Computed values

According to r²SCAN, TaCoIr in C2/m has a Fermi-level DOS including spin-orbit effects of 0.47 per eV per atom and a cohesive energy E_c including the spin-orbit interaction of 6.64 eV/atom. At the r²SCAN level, WSb₂S in C2/m shows a Fermi-level DOS including spin-orbit effects of 0.16 per eV per atom. At the r²SCAN+U level, Cu₆TaO₈ in F222 shows a Fermi-level DOS including spin-orbit effects of 0.05 per eV per atom. According to r²SCAN, CaPt₃B in P6̄m2 has a Fermi-level DOS including spin-orbit effects of 0.15 per eV per atom and a cohesive energy E_c including the spin-orbit interaction of 5.51 eV/atom. At the r²SCAN level, Y₅IrGe₂ in Pnma shows a Fermi-level DOS including spin-orbit effects of 0.63 per eV per atom. According to r²SCAN, Fr₃PoF₈ in I4̄2m has a Fermi-level DOS including spin-orbit effects of 0.05 per eV per atom. According to r²SCAN+rVV10, La₄PtTe₃ in Cmmm has a Fermi-level DOS including spin-orbit effects of 0.66 per eV per atom. At the r²SCAN level, Sc₂HfFe in Cmcm shows a Fermi-level DOS including spin-orbit effects of 0.87 per eV per atom and a cohesive energy E_c including the spin-orbit interaction of 4.63 eV/atom. According to r²SCAN+rVV10, Rb₇Mn₁₂Sb₁₂ in C2/m has a Fermi-level DOS including spin-orbit effects of 0.06 per eV per atom. According to r²SCAN, PtCuAl₃ in P2₁/m has a Fermi-level DOS including spin-orbit effects of 0.28 per eV per atom and a cohesive energy E_c including the spin-orbit interaction of 4.54 eV/atom. According to r²SCAN+rVV10, Ca2YTe3 in Immm has a Fermi-level DOS including spin-orbit effects of 0.35 per eV per atom. According to r²SCAN+rVV10, β-HgS in F-43m has a Fermi-level DOS including spin-orbit effects of 0.00 per eV per atom. At the r²SCAN level, Ba₂Pd₃AuGe₄ in P4̄m2 shows a Fermi-level DOS including spin-orbit effects of 0.50 per eV per atom. At the r²SCAN level, Sc₂OsZn in P4/mmm shows a Fermi-level DOS including spin-orbit effects of 0.49 per eV per atom and a cohesive energy E_c including the spin-orbit interaction of 4.81 eV/atom. At the r²SCAN level, Th7Ni3 in P63mc shows a Fermi-level DOS including spin-orbit effects of 1.05 per eV per atom. According to r²SCAN+rVV10, Cs₄TlBi₃ in Pmm2 has a Fermi-level DOS including spin-orbit effects of 0.28 per eV per atom. At the r²SCAN level, Cu₄Au₃Ga₂ in C2/m shows a Fermi-level DOS including spin-orbit effects of 0.27 per eV per atom. At the r²SCAN level, Hf3SnB in Cmcm shows a Fermi-level DOS including spin-orbit effects of 0.45 per eV per atom. At the r²SCAN level, NiIrCu₁₄ in Amm2 shows a Fermi-level DOS including spin-orbit effects of 0.47 per eV per atom and a cohesive energy E_c including the spin-orbit interaction of 4.06 eV/atom. At the r²SCAN level, Sc₃Pd₂PtIn₃ in P6̄2m shows a Fermi-level DOS including spin-orbit effects of 0.83 per eV per atom. At the r²SCAN level, La₂ZrIr₄Ga₃ in P4̄m2 shows a Fermi-level DOS including spin-orbit effects of 0.54 per eV per atom. At the r²SCAN+rVV10 level, CuTe in P4/nmm shows a Fermi-level DOS including spin-orbit effects of 0.50 per eV per atom. According to r²SCAN, Ni2ZrSb in P63/mmc has a Fermi-level DOS including spin-orbit effects of 0.70 per eV per atom. At the r²SCAN level, Ni3Te4 in C2/m shows a Fermi-level DOS including spin-orbit effects of 0.54 per eV per atom.